{"formula": "EuAl2Te4", "sg": "P4/nbm, #125", "xc": "r²SCAN+rVV10", "magnetic moment on the europium atom [μB]": 6.96}